Task: estimate the r²SCAN result for interstitial Cu in Na2BiNbO6 (R3).
Answer: interstitial copper binding energy 0.14 eV, change in cell volume induced by one extra copper atom 20.4 Å^3 and Cu-induced change in net cell magnetic moment (one atom added) 1 Bohr magnetons